Crystal & Space group & Theory & Remark & Result \\
\hline
Sr$_{4}$Bi$_{6}$O$_{19}$ & I23, No. 197 & r²SCANh & - & magnetic moment 0.00 μB per formula unit \\
NbMn2Rh3 & P-6m2 & DFT (r2SCAN) & - & total magnetization 0.00 μB per formula unit \\
La2Hf2N7 & C2/m & DFT (r2SCAN) & - & total magnetic moment per formula unit 0.00 μB \\
Au$_{2}$InGa & P6$_{3}$/mmc, No. 194 & DFT (r2SCAN) & - & net magnetic moment per f.u. 0.00 μ_B \\
TcRu & P-6m2 & DFT (r2SCAN) & - & magnetic moment 0.00 μB per formula unit \\
Y$_{5}$AgZnBi & Fmmm, No. 69 & DFT (r2SCAN) & - & magnetic moment 0.00 μB/formula unit \\
ThNiBeC & P4/nmm, No. 129 & DFT (r2SCAN) & - & magnetic moment 0.00 μB per formula unit \\
Rb$_{2}$Mg$_{7}$Mo$_{12}$O$_{32}$ & P3m1, No. 156 & DFT (r2SCAN) & - & magnetic moment 0.00 μB/formula unit \\
Pd2PtS6 & P21/c & r²SCAN+rVV10 & - & magnetic moment 0.00 μB per formula unit \\
V$_{6}$RhCo$_{6}$Ga$_{16}$ & Fm$\bar{3}$m, No. 225 & DFT (PBE) & another spin order may be lower & net magnetic moment 1.39 μB per formula unit \\
AlO(OH) & Cm, No. 8 & DFT (r2SCAN) & - & total spin moment per formula unit 0.00 μB \\
DyTlSe$_{2}$ & R$\bar{3}$m, No. 166 & hybrid DFT (HSE06) & other calculations of this phase find no net moment & net moment 4.94 μB/formula unit \\
ThNp2F11 & Ibam & r²SCAN+U & - & magnetic moment per formula unit 7.0 μB \\
Rb2CaUTe4 & P2/m & r²SCAN+rVV10 & - & net magnetic moment per f.u. 0.00 μ_B \\
Ba$_{2}$TiGeO$_{6}$ & Fm$\bar{3}$m, No. 225 & hybrid DFT (HSE06) & - & net moment 0.00 μB/formula unit \\
Ta$_{3}$CrAl$_{2}$C$_{2}$ & P3m1, No. 156 & DFT (r2SCAN) & - & magnetic moment 2.30 μB/formula unit \\
MgMnCl4 & Fdd2 & r²SCAN+U & - & magnetic moment 0.00 μB per formula unit \\
stannite Cu$_{2}$BeSnS$_{4}$ & - & DFT (r2SCAN) & - & magnetic moment 0.00 μB per formula unit \\
Hf$_{4}$CrZn$_{3}$ & P4/mmm, No. 123 & DFT (r2SCAN) & - & total magnetic moment per formula unit 1.37 μB \\
TaCr2 & Fd-3m & DFT (PBEsol) & - & total spin moment 0.00 μB/formula unit \\
Fe$_{2}$C & Pbcm, No. 57 & hybrid DFT (HSE06) & another spin order may be lower & net magnetic moment per f.u. 4.47 μ_B \\
Fe$_{6}$ZnAlC$_{2}$ & R$\bar{3}$m, No. 166 & DFT (r2SCAN) & - & magnetic moment 0.16 μB per formula unit \\
CoPt$_{2}$ & I4/mmm, No. 139 & DFT (r2SCAN) & - & net moment per formula unit 2.74 μB \\
Fe6AlGe & P4/mmm & DFT (LDA) & - & magnetic moment 13.20 μB/formula unit \\